Calculated properties

Task: estimate the DFT (LDA) result for SrPbMo$_2$O$_8$ (space group I$\bar{4}$, tetragonal) (uniaxially strained by -1.6% along [001]).
Answer: calculated energy band gap 3.17 eV

Task: estimate the DFT (r2SCAN) result for the 119Sn Mössbauer resonance in Y$_4$SnGeN (space group Cmcm, orthorhombic).
Answer: Sn isomer shift relative to CaSnO$_3$ or SnO$_2$ 1.72 mm/s, quadrupole splitting ΔE$_Q$ of Sn 0.51 mm/s, V$_{zz}$ at the Sn nucleus -6.10 ×10²¹ V/m² and electric field gradient asymmetry η at the tin nucleus 0.06

Q: What does r2SCAN+rVV10 give for monoclinic UBr2Cl2 (space group C2/m)?
A: The ΔE$_{hull}$ is 6 meV atom⁻¹, the energy of cohesion is 4.22 eV/atom, the theoretical density is 4.93 g/cm3 and the formation energy per atom including spin-orbit coupling is -1.902 eV/atom.
When UBr2Cl2 (phase not stated) is measured, the formation enthalpy is -230.6 kcal/mol (298 K, relative to gaseous Br2 or I2, inferred from tabulated entropies).

Task: estimate the r2SCAN+D3(BJ)-ATM result for Zn2Zr3O8 (space group C2/m).
Answer: mean clamped-ion dielectric constant 4.271 and direction-averaged n(0) 2.067

Q: What does r2SCAN+rVV10 give for C6H16N2O10Te2V2 (space group P-1)?
A: The avg. Bader vol. (N) is 10.8 Å^3, the avg. Bader vol. (H) is 5.1 Å^3, the avg. Bader vol. (V) is 7.7 Å^3, the avg. Bader vol. (C) is 8.2 Å^3, the avg. Bader vol. (O) is 16.8 Å^3 and the avg. Bader vol. (Te) is 17.6 Å^3.

Q: What does DFT (r2SCAN) give for Ag$_2$BeSnS$_4$ (space group I$\bar{4}$, tetragonal)?
A: The vibrational free energy at 50 K is 40 meV atom⁻¹, the vibrational free energy at 100 K is 35 meV atom⁻¹, the vibrational free energy at 200 K is 15 meV atom⁻¹, the vibrational free energy at 298 K is -14 meV atom⁻¹, the vibrational free energy at 600 K is -144 meV atom⁻¹ and the vibrational free energy at 1000 K is -376 meV atom⁻¹.

Task: estimate the DFT (r2SCAN) result for orthorhombic lithium orthothiostannate.
Answer: clamped-ion dielectric permittivity ε(∞) 4.16, lattice contribution to the permittivity ε$_{latt}$ 6.27, refraction index 2.04, refractive index anisotropy (Δn) 0.139, sub-gap reflectivity R 0.117 and α$_{el}$ 21.9 Å³ per formula unit

Q: What does r2SCAN+rVV10 give for Sc$_3$SbTe$_3$(110) (space group Pm$\bar{3}$m, cubic)?
A: The surface energy γ is 0.69 J m-2.

Task: estimate the DFT (r2SCAN) result for a dilute solid solution of manganese in LaRh$_2$Ge$_2$ (space group I4/mmm, tetragonal) (remark: it replaces Rh; with a chemical potential of -1.11 eV for the replaced atom).
Answer: solution energy referenced to the solute's elemental chemical potential -0.14 eV

Task: estimate the DFT (r2SCAN) result for Y$_2$ScZn$_2$ (space group P4/mbm, tetragonal) (remark: metallic, and in good metals electrons carry most of the heat).
Answer: B/G ratio 2.09, longitudinal wave speed c$_L$ 4.59 km/s, shear wave velocity 2.48 km/s, Debye sound velocity v$_D$ 2.77 km/s, Debye temperature T$_D$ 287 K and minimum lattice thermal conductivity 0.64 W/m-K

Task: estimate the DFT (r2SCAN) result for ordered Mg$_{0.875}$Zn$_{0.125}$ (space group P$\bar{6}$m2, hexagonal) (uniaxially strained by -1% along [1$\bar{1}$00]) (remark: doubtful).
Answer: electronic density of states near the Fermi level (within about 0.2 eV) 0.287 states/eV per atom

Q: What does r2SCAN+U give for CoTiO3 (space group R-3)?
A: The absolute value of the nuclear quadrupole coupling constant of titanium is 17.0 MHz, the highest pure quadrupole resonance frequency of titanium is 3.64 MHz, the V$_{zz}$ at the O nucleus is -2.73 ×10²¹ V/m², the electric field gradient asymmetry η at the oxygen nucleus is 0.78, the absolute value of the nuclear quadrupole coupling constant of oxygen is 1.69 MHz and the highest pure quadrupole resonance frequency of oxygen is 0.464 MHz.

Task: estimate the DFT (r2SCAN) result for LaIrO5 (space group P-1).
Answer: modulus of rigidity (G) 31 GPa and E-modulus 81 GPa

Task: estimate the hybrid DFT (HSE06) result for BaCu$_2$V$_2$O$_8$ (space group P$\bar{1}$, triclinic).
Answer: calculated energy band gap 3.64 eV

Q: What does r2SCAN+rVV10 give for C$_{12}$H$_{16}$FeN$_2$O$_8$ (space group C2/m, monoclinic)?
A: The ΔE$_{hull}$ is 152 meV atom⁻¹, the energy of cohesion is 4.83 eV/atom and the theoretical density is 1.79 g/cm3.

Task: estimate the hybrid DFT (HSE06) result for RbKHgF6 (space group P3m1).
Answer: calculated minimum vertical gap between the valence and conduction bands 2.51 eV and bandgap calculated with spin–orbit coupling (SOC) 2.39 eV

Q: What does r2SCAN+rVV10 give for Cs$_2$Ni$_3$S$_4$ (space group P6$_3$/mmc, hexagonal)?
A: The ΔE$_{hull}$ is 0.0 meV atom⁻¹, the energy of cohesion is 4.08 eV/atom and the theoretical density is 4.33 g/cm3.

Task: estimate the PET-OMAD-S (machine-learned potential) result for the (0001) surface of Mg3Zr4 (space group P63/m) (12.4 Å film).
Answer: surface energy γ 1.29 J m-2

Q: What does DD-RSH-CAM give for half-Heusler ZrRhSb?
A: The calculated energy band gap is 1.36 eV.

Q: What does DFT (r2SCAN) give for TiNi$_2$Cu (space group I4/mmm, tetragonal)?
A: The maximum ρλ over the transport axes is 15.0 ×10⁻¹⁶ Ω m².

Task: estimate the r2SCAN+rVV10 shifted to the HSE06 gap result for C$_{14}$H$_8$Ag$_2$N$_8$ (space group P$\bar{1}$, triclinic).
Answer: static refractive index n(0) 1.91, clamped-ion dielectric permittivity ε(∞) 3.66, RI at 589 nm 1.98, Δn (long-wavelength limit) 0.613, birefringence (λ = 589 nm) 0.689 and Abbe number (ν$_d$) 18

Q: What does DFT (r2SCAN) give for HfNbCGe (space group P$\bar{3}$m1, trigonal) (ε$_{biax}$ = -2.4% in the (11$\bar{2}$0) plane)?
A: The unit-cell parameter a is 3.229 angstrom, the c is 12.70 angstrom, the theoretical density is 10.09 g/cm3, the average nearest-neighbor distance is 2.325 angstrom, the shortest Ge–X distance (X in the first shell) is 2.702 angstrom and the d$_{max}$ from Ge to its first coordination shell is 2.771 angstrom.

Q: What does r2SCAN+rVV10 give for Cs$_4$MnS$_4$ (space group P4$_2$/nmc, tetragonal)?
A: The NN Mn–S separation is 2.20 angstrom and the NN Cs–S separation is 3.50 angstrom.

Task: estimate the hybrid DFT (HSE06) result for Sr4In3AuN4 (space group I4mm, No. 107) (+1.5% biaxial strain in the (001) plane, other dimensions held).
Answer: calculated energy band gap 0.00 eV

Q: What does r2SCAN with HSE06 band edges give for α-Ga$_2$O$_3$(0001) with an YRh overlayer (remark: this method failed its lab check)?
A: The electron injection barrier is 0.30 eV and the hole injection barrier is 4.32 eV.

Q: What does DFT (r2SCAN) give for Sc$_{12}$Fe$_6$In (space group Im$\bar{3}$, cubic)?
A: The cell volume per atom is 19.9 A^3/atom.

Task: estimate the DFT (r2SCAN) result for Eu(HF)(BF$_4$)$_2$F (space group P2$_1$/m, monoclinic).
Answer: magnetic moment 0.43 Bohr magnetons per atom

Task: estimate the r2SCAN+U result for FeP$_2$O$_7$ (space group P2$_1$, monoclinic).
Answer: mean atoms-in-molecules (AIM) charge on Fe 2.09 e, mean atoms-in-molecules (AIM) charge on P 3.90 e and mean atoms-in-molecules (AIM) charge on O -1.41 e

Task: estimate the DFT (r2SCAN) result for Y$_{12}$Cu$_5$Bi (space group Immm, orthorhombic).
Answer: calculated energy band gap 0.00 eV

Task: estimate the HSE12s result for a two-dimensional structure of zinc metastannate (2L, θ = 180°, O aligned over a deeper O atom).
Answer: calculated min. direct gap 0.446 eV

Task: estimate the r2SCAN+rVV10 result for Sn(100)/Ti-terminated Ti$_3$AlC$_2$(0001).
Answer: interfacial work of separation 3.32 J m-2, W$_{ad}$ (capped at 2γ_metal) 1.19 J m-2, contact angle θ 0 degrees and metal–substrate distance 2.34 angstrom

Q: What does DFT (r2SCAN) give for Ba$_4$MgTe$_5$ (space group R$\bar{3}$m, rhombohedral)?
A: The theoretical density is 5.015 g/cm3, the average nearest-neighbor distance is 3.396 angstrom, the unit-cell parameter a is 4.833 angstrom, the c is 59.50 angstrom and the average distance from the Mg site to its 6 nearest neighbors is 3.170 angstrom.